DFT-r2SCAN run on cubic NO3Ti4 in Pm-3m, #221 finished: volume of the conventional unit cell (Z = 1) = 77.44 Å³